{"compound": "Pd₄Zn₈In", "space_group": "Pmm2", "method": "r2SCAN meta-GGA", "L* (CIELAB colour)": 85, "color coordinate a*": 0.00, "color parameter b*": 7, "CIELAB chroma C*": 7}
{"compound": "SiC", "space_group": "Imm2", "system": "-1.5% biaxial strain in the (001) plane", "experiment": "unstrained SiC (hexagonal, P63mc): band gap 3.26 eV", "method": "SCAN0", "calculated band gap [eV]": 1.99}
{"compound": "Y2SnN", "space_group": "R-3m", "method": "r2SCAN meta-GGA", "hyperbolic bandwidth [eV]": 0.00, "absorptive part ε2 of the interband dielectric function averaged from 800 to 2500 nm": 26}
{"compound": "PdVSe5", "space_group": "Cmcm", "method": "r2SCAN+rVV10", "vanadium electric field gradient (Vzz) [×10²¹ V/m²]": -2.93, "asymmetry parameter η of the V EFG tensor": 0.05, "absolute value of the nuclear quadrupole coupling constant of vanadium [MHz]": 3.69, "highest NQR transition frequency for V [MHz]": 0.790}
{"compound": "interface of BaHfₓTi₁₋ₓO₃ (x = 0.25) with LaScO₃ (substrate: LaScO₃(001))", "method": "a dielectric-dependent hybrid+SOC", "remark": "this method failed a lab check: barrier for electrons", "band offset CBM(LaScO₃) − CBM(BaHf₀.₂₅Ti₀.₇₅O₃) [eV]": 2.584}
{"compound": "Ca5TiSn4(BO3)10", "space_group": "P-1", "method": "r2SCAN meta-GGA", "hull distance [meV atom⁻¹]": 3, "cohesive energy per atom [eV per atom]": 6.22, "density ρ [g/cm3]": 3.99, "DFT+SOC formation energy [eV per atom]": -2.711}
{"compound": "MnAsSe4", "space_group": "C2/m", "system": "at 600 K", "method": "r2SCAN+rVV10", "remark": "metallic, and in good metals electrons carry most of the heat; the lattice part leaves out scattering by electrons, so may be too high", "lattice thermal conductivity along the a axis within a single 100 nm grain [W/m-K]": 0.56, "b-axis lattice thermal conductivity of a single 100 nm grain [W/m-K]": 5.0, "lattice thermal conductivity along the c axis within a single 100 nm grain [W/m-K]": 5.0}
{"compound": "P2Se", "space_group": "P21/m", "system": "+1.5% biaxial strain in the (001) plane", "method": "DFT-LDA", "lowest zone-center optical phonon frequency (negative if imaginary) [cm^-1]": 72.08}
{"compound": "CuCdAlS₃", "space_group": "C222₁", "method": "DD-r2SCANH with spin-orbit coupling", "minimum direct energy gap less the fundamental gap with the dielectric-dependent hybrid DD-r²SCANH [eV]": 0.01}
{"compound": "Ba₂Ca", "space_group": "Pnma", "method": "r2SCAN meta-GGA", "DOS(EF) [per eV per atom]": 0.98}
{"compound": "Y2CrN3", "space_group": "Immm", "method": "r2SCAN meta-GGA", "yttrium electric field gradient (Vzz) [×10²¹ V/m²]": -1.68, "asymmetry parameter η of the Y EFG tensor": 0.16, "chromium electric field gradient (Vzz) [×10²¹ V/m²]": 11.4, "asymmetry parameter η of the Cr EFG tensor": 0.85, "absolute value of the nuclear quadrupole coupling constant of chromium [MHz]": 41.5, "highest NQR transition frequency for Cr [MHz]": 23.1}
{"compound": "C15H14N2O", "space_group": "P21", "method": "r2SCAN+rVV10", "oxygen electric field gradient (Vzz) [×10²¹ V/m²]": -13.7, "asymmetry parameter η of the O EFG tensor": 0.49, "absolute value of the nuclear quadrupole coupling constant of oxygen [MHz]": 8.50, "highest NQR transition frequency for O [MHz]": 2.44}